We ran r²SCAN on Li7Pb2 [P-3m1] and found that its visible light transmission (VLT) through a 10 nm film is 46 %, its hyperbolic spectral bandwidth Δ(ħω) is 0.19 eV and its average interband contribution to Im(ε) in the 800–2500 nm range is 11.

We ran r²SCAN on Sr2Ru2GeSi [P4mm] and found that its heat of formation is -0.6 eV per atom.